Simulation summary

CaMgTe2 (space group R-3m) / r²SCAN+rVV10 / conventional cell volume (hexagonal axes, Z = 3): 347.0 Å³
Ta4GeSn3 (space group Cm) / DFT-HSE06 / conventional cell volume: 309.9 Å³ / number of formula units Z: 2
LaScGe3 (space group P63/mmc, #194) / DFT-r2SCAN / conventional cell volume: 222.9 Å³ / number of atoms in the cell: 10
Y5AgAl4 (space group P4/mmm) / DFT-r2SCAN / conventional cell volume (Z = 1): 235.4 Å³
NbTa2MoC4 (space group Cmm2, #35) / DFT-PBE / conventional cell volume (Z = 2): 180.8 Å³ / volume per atom: 11.30 Å³
Cs2HSeI (space group P21/m, #11) / DFT-r2SCAN / conventional cell volume (Z = 2): 441.3 Å³ / volume per atom: 44.13 Å³
LaMn2NF4 (space group I41/a, #88) / r²SCAN+U / conventional cell volume: 455.0 Å³ / number of atoms in the cell: 32
SrCu2O2 (space group I41/amd, #141) / DFT-PBEsol / conventional cell volume: 287.2 Å³ / number of atoms in the cell: 20
Ge5STe4 (space group I4/mmm, #139) / DFT-PBE / conventional cell volume: 519.0 Å³ / number of formula units Z: 2
AlB2-type ZrB2 (space group P6/mmm) / MACE-MPA-0 (a learned potential that was trained on PBE), at its own relaxed structure and not DFT's / conventional cell volume (3 atoms): 31.32 Å³
B1 PbSe / DFT-r2SCAN / conventional cell volume (Z = 4): 235.8 Å³
Na2LiRhH6 (space group Fm-3m, #225) / DFT-r2SCAN / conventional cell volume: 373.8 Å³ / number of atoms in the cell: 40
RbCaBiF6 (space group P-6, #174) / DFT-r2SCAN / conventional cell volume: 130.1 Å³ / number of formula units Z: 1
IrB2 (space group Pmmn, #59) / rSCAN / conventional cell volume: 57.33 Å³ / number of formula units Z: 2 / volume per atom: 9.555 Å³
MoNi2Al (space group P4/mmm, #123) / DFT (LDA) / conventional cell volume (4 atoms): 47.22 Å³ / volume per atom: 11.81 Å³
BaNaSi4 (space group P2/m, #10) / DFT-PBEsol / conventional cell volume (6 atoms): 140.9 Å³
LaOI (space group P4/nmm, #129) / WC / conventional cell volume: 153.3 Å³ / number of atoms in the cell: 6
ThCr2Si2-type HoFe2Si2 (space group I4/mmm) / DFT-r2SCAN (remark: doubtful: it relaxed to a cell whose proportions differ from the given one's by over 8%) / conventional cell volume (10 atoms): 154.0 Å³
SrBeF4 (space group P21/c, #14) / r²SCAN+rVV10 / conventional cell volume (24 atoms): 289.4 Å³ / volume per atom: 12.06 Å³
ZrTiSi (space group R3m) / DFT-PBE / conventional cell volume (hexagonal axes, Z = 3): 177.2 Å³
HgCdSiTe4 (space group P-421m, #113) / r²SCAN+rVV10 / conventional cell volume (14 atoms): 472.2 Å³
Ga2Ge2O7 (space group C2/m, #12) / DFT-PBEsol / conventional cell volume (22 atoms): 249.9 Å³ / volume per atom: 11.36 Å³
NiCuBe2 (space group Fm-3m, #225) / DFT-PBE / conventional cell volume (16 atoms): 149.6 Å³ / volume per atom: 9.350 Å³
BaSrSc4S4Se4 (space group C222, #21) / DFT-PBEsol / conventional cell volume: 774.5 Å³ / number of formula units Z: 2